## trigonal AgZnGa (P3m1, #156)
r2SCAN results
nearest-neighbour bond length d(Zn–Ga): 2.73 Å
nearest-neighbour bond length d(Ag–Zn): 2.74 Å

## tetragonal Sr2AgAu7 (P-4m2, #115)
r2SCAN results
NN Au–Au separation: 2.66 Å
nearest-neighbour bond length d(Ag–Au): 2.80 Å
nearest-neighbour bond length d(Sr–Au): 3.24 Å

## rhombohedral ordered Na0.5Li0.5MnBr3 (R3, #146)
r2SCAN+U+rVV10 results
nearest-neighbour bond length d(Mn–Br): 2.66 Å
nearest-neighbour bond length d(Li–Br): 2.70 Å
nearest-neighbour bond length d(Na–Br): 2.81 Å

## tetragonal Sc4Zr5 (I4/mmm, #139)
r2SCAN results
nearest-neighbour bond length d(Sc–Zr): 3.16 Å
NN Zr–Zr separation: 3.18 Å

## triclinic Cs4Pu3O10 (P-1, #2)
r2SCAN+U results
nearest-neighbour bond length d(Pu–O): 1.90 Å
nearest-neighbour bond length d(Cs–O): 3.11 Å

## orthorhombic Nb3V3Pt2 (Pmm2, #25)
r2SCAN results
nearest-neighbour bond length d(Nb–V): 2.49 Å
NN V–V separation: 2.49 Å
NN Nb–Nb separation: 2.53 Å
nearest-neighbour bond length d(Nb–Pt): 2.77 Å
nearest-neighbour bond length d(V–Pt): 2.77 Å

## rhombohedral ScInPo2 (R-3m, #166)
r2SCAN+rVV10 results
nearest-neighbour bond length d(Sc–Po): 3.03 Å
nearest-neighbour bond length d(In–Po): 3.38 Å

## orthorhombic BaNi5Sn2 (Immm, #71)
r2SCAN results
NN Ni–Ni separation: 2.33 Å
nearest-neighbour bond length d(Ni–Sn): 2.49 Å
nearest-neighbour bond length d(Ba–Ni): 3.18 Å

## triclinic Tl5V2Cl12 (P-1, #2)
r2SCAN+U+rVV10 results
nearest-neighbour bond length d(V–Cl): 2.30 Å
nearest-neighbour bond length d(Tl–Cl): 2.92 Å

## PbMn3(PO4)3 (Imma)
r2SCAN+U results
nearest-neighbour bond length d(P–O): 1.52 Å
nearest-neighbour bond length d(Mn–O): 1.95 Å
nearest-neighbour bond length d(Pb–O): 2.62 Å

## C2H6ClN5O4 (P-1)
r2SCAN+rVV10 results
nearest-neighbour bond length d(H–N): 1.01 Å
nearest-neighbour bond length d(C–N): 1.31 Å
nearest-neighbour bond length d(O–Cl): 1.45 Å

## rhombohedral Eu3As2S8 (R-3c, #167)
r2SCAN+rVV10 results
nearest-neighbour bond length d(As–S): 2.18 Å
nearest-neighbour bond length d(Eu–S): 2.90 Å